DFT results

## cubic Zn4SO3 (P-43m)
BLYP results
unit cell volume: 117.2 Å³
number of atoms in the cell: 8
volume per atom: 14.65 Å³

## hexagonal NbTa2C2Sb (P63/mmc)
r2SCAN results
unit-cell volume: 169.3 Å³
number of atoms in the cell: 12